At the mTASK level, the point defect Ge_O in tetragonal rutile tin(IV) oxide (25% Ge) shows a calculated energy of the lowest unoccupied state relative to the highest occupied state of 0.000 eV.

At the MACE-MPA-0 (machine-learned potential) level, SrV10O15 in Cmce (remark: doubtful: it relaxed to a cell whose proportions differ from the given one's by over 8%; without LO-TO splitting) shows a highest phonon wavenumber at q = 0 (without LO–TO splitting) of 540 cm⁻¹.